Computed values

Compound; Symmetry; System; Method; Theoretical Eg [eV]
InGaAlP3; Cm, #8; on the lattice of InGaAlAs3; hybrid DFT (HSE06); 1.7